Simulation summary

We ran DFT-HSE06 on ordered CuIn0.5Ga0.5Se1.5S0.5 (Cm, no. 8) and found that its direction-averaged hole mass mh (harmonic mean) is 0.286 m_e and its alloy formation enthalpy from the I-42m parent compounds Cu2InGaS4 and Cu2InGaSe4 is 3.504 meV per atom.
When MgGa2GeN4 (I-42m, no. 121) is calculated with r2SCAN+SOC, the direction-averaged hole mass mh (harmonic mean) is 0.559 m_e.
When lithium actinium arsenide (Li3AcAs2) (P-3m1, no. 164) is calculated with r2SCAN+SOC, the direction-averaged hole mass mh (harmonic mean) is 0.335 m_e.
When beryllium cadmium mercury selenide (BeCdHgSe3) (P3m1, no. 156) (+1% biaxial strain in (0001), no Poisson relaxation) is calculated with DFT-PBEsol (remark: doubtful: the gap is so narrow that the bands may be inverted), the direction-averaged hole mass mh (harmonic mean) is 0.095 m_e.
We ran SCAN on KZn2I5 (C2) and found that its direction-averaged hole mass mh (harmonic mean) is 0.985 m_e.
We ran N12 on C16H24Br4CuN2 (C2, no. 5) (remark: doubtful) and found that its direction-averaged hole mass mh (harmonic mean) is 6.288 m_e.
When Ba3RhC3N3 (P63/m) (+0.8% uniaxial strain along [11-20]) is calculated with DFT-r2SCAN, the direction-averaged hole mass mh (harmonic mean) is 1.431 m_e, the strain energy is 0.223 meV per atom and the stress along the uniaxial loading direction (positive for tension) is 0.485 GPa.
When Aurivillius-phase BaBi2Nb2O9 is calculated with r2SCAN+D3(BJ), the direction-averaged hole mass mh (harmonic mean) is 1.530 m_e and the median energy of optical transitions is 6.445 eV.
We ran TASK on ordered Cd0.5Mg0.5S0.25Se0.75 (P3m1, no. 156) and found that its direction-averaged hole mass mh (harmonic mean) is 0.552 m_e.
When ordered Rb0.5K1.5S (P-4m2, no. 115) is calculated with GAM (remark: doubtful), the direction-averaged hole mass mh (harmonic mean) is 3.221 m_e.
We ran HSEsol on ordered Cs0.5K0.5BaSb (P-6m2, no. 187) (superlattice with a 2 + 2 repeat) and found that its direction-averaged hole mass mh (harmonic mean) is 0.176 m_e, its shear modulus (VRH average) is 15.89 GPa, its Hill-averaged Young's modulus is 39.25 GPa, its isotropic Poisson ratio (VRH) is 0.235, its polycrystalline P-wave velocity is 3.063 km/s and its transverse elastic wave velocity in the polycrystal is 1.803 km/s.
We ran DFT-PBEsol on lutetium tungsten nitride (LuWN3) (R3c, no. 161) (remark: doubtful) and found that its direction-averaged hole mass mh (harmonic mean) is 0.805 m_e.
When lithium oxide (Li2O) (Pnma, no. 62) (under 12 GPa pressure) is calculated with LAK, the direction-averaged hole mass mh (harmonic mean) is 1.571 m_e.
When MgGaTlSe2Te2 (C2, no. 5) is calculated with DFT-PBEsol, the direction-averaged hole mass mh (harmonic mean) is 0.096 m_e, the shear modulus (VRH average) is 14.39 GPa, the Hill-averaged Young's modulus is 37.07 GPa, the isotropic Poisson ratio (VRH) is 0.288 and the polycrystalline P-wave velocity is 2.921 km/s.
When silver scandium indium selenide (Ag3Sc2InSe6) (C2/m, no. 12) is calculated with DFT-r2SCAN, the direction-averaged hole mass mh (harmonic mean) is 0.452 m_e and the alloy formation enthalpy from the R-3m parent compounds AgScSe2 and AgInSe2 is 16.57 meV per atom.
When ordered HgSn0.5Si0.5P2 (I-4, no. 82) is calculated with MS2, the direction-averaged hole mass mh (harmonic mean) is 0.208 m_e.